Calculations on Nb2P5 (Pnma) with r2SCAN meta-GGA yield a R at λ = 450 nm of 45 %, a R at λ = 550 nm of 45 %, a R at λ = 633 nm of 45 % and a R at λ = 650 nm of 45 %.
Calculations on RhSe4 (P21/c) with r2SCAN+rVV10 yield a R at λ = 450 nm of 42 %, a R at λ = 550 nm of 45 %, a R at λ = 633 nm of 42 % and a R at λ = 650 nm of 42 %.
Calculations on Ag15InSn4 (P4/mmm) with r2SCAN meta-GGA yield a R at λ = 450 nm of 62 %, a R at λ = 550 nm of 69 %, a R at λ = 633 nm of 84 % and a R at λ = 650 nm of 86 %.
With r2SCAN meta-GGA, we obtain for LaPdO3 (Pnma) a R at λ = 450 nm of 23 %, a R at λ = 550 nm of 35 %, a R at λ = 633 nm of 41 % and a R at λ = 650 nm of 40 %.
With r2SCAN meta-GGA, we obtain for C14 CeOs2 (P63/mmc) a R at λ = 450 nm of 60 %, a R at λ = 550 nm of 62 %, a R at λ = 633 nm of 62 % and a R at λ = 650 nm of 62 %.
Calculations on BaPd2As2 (P4/mmm) with r2SCAN meta-GGA yield a R at λ = 450 nm of 34 %, a R at λ = 550 nm of 38 %, a R at λ = 633 nm of 38 % and a R at λ = 650 nm of 38 %.
Calculations on Sr2Ag4GeSb3 (P-4m2) with r2SCAN+rVV10 yield a R at λ = 450 nm of 39 %, a R at λ = 550 nm of 36 %, a R at λ = 633 nm of 45 % and a R at λ = 650 nm of 47 %.
With r2SCAN meta-GGA, we obtain for Ba2In2Sn2As (C2/m) a R at λ = 450 nm of 54 %, a R at λ = 550 nm of 52 %, a R at λ = 633 nm of 51 % and a R at λ = 650 nm of 52 %.
With r2SCAN+rVV10, we obtain for Ta3Te4Se2 (C2/m) a R at λ = 450 nm of 33 %, a R at λ = 550 nm of 40 %, a R at λ = 633 nm of 40 % and a R at λ = 650 nm of 41 %.
Calculations on CaLaPd5Sn2 (P4/mmm) with r2SCAN meta-GGA yield a R at λ = 450 nm of 52 %, a R at λ = 550 nm of 57 %, a R at λ = 633 nm of 50 % and a R at λ = 650 nm of 49 %.
Calculations on TaMoC (P3m1) with r2SCAN meta-GGA yield a R at λ = 450 nm of 49 %, a R at λ = 550 nm of 52 %, a R at λ = 633 nm of 55 % and a R at λ = 650 nm of 56 %.
With r2SCAN meta-GGA, we obtain for YPt2Zn2 (I4/mmm) a R at λ = 450 nm of 48 %, a R at λ = 550 nm of 53 %, a R at λ = 633 nm of 59 % and a R at λ = 650 nm of 60 %.